DFT results

## Hg2SiTe4 in I-4
r2SCAN+rVV10 results
remark: without LO-TO splitting
top optical phonon: 366 cm⁻¹

## Zn2CdMg2O5 in Cm, neutral Mg vacancy (site 2 of 2), vs. pure elements, 30 atoms/cell
DFT (r2SCAN) results
defect formation energy: 8.93 eV